HoNiGe (No. 62) by ab initio molecular dynamics (r2SCAN, at a learned potential's melting point) → latent heat of melting from ab initio MD 99.9 kJ/mol, relative volume change upon fusion 7.9 %, solid-phase volume V_s at the calculated T_m (AIMD) 19.00 A^3/atom, density ρ in the molten state at the predicted melting temperature (ab initio MD) 8.00 g/cm3, mean atomic D_liq at the calculated T_m (ab initio MD) 2.4 10⁻⁵ cm²/s, N(E_F) of the liquid at the calculated T_m (AIMD) 0.62 per eV and atom
B2 ZrZn by ab initio molecular dynamics (r2SCAN, at a learned potential's melting point) → latent heat of melting from ab initio MD 41.6 kJ/mol, relative volume change upon fusion 4.8 %, solid-phase volume V_s at the calculated T_m (AIMD) 19.23 A^3/atom, density ρ in the molten state at the predicted melting temperature (ab initio MD) 6.45 g/cm3, mean atomic D_liq at the calculated T_m (ab initio MD) 0.9 10⁻⁵ cm²/s, N(E_F) of the liquid at the calculated T_m (AIMD) 0.84 per eV and atom